Calculated properties

1. ordered TiTa$_{0.5}$Nb$_{0.5}$Co$_{2}$Al$_{2}$ in Cm, -1.5% (001) biaxial strain: mBEEF electronic density of states near the Fermi level (within about 0.4 eV) 0.561 states/eV per atom